First-principles data

r2SCAN gives antifluorite Mg₂Ge a volume of the conventional unit cell of 257.8 Å³, a number of formula units Z of 4 and a volume per atom of 21.48 Å³.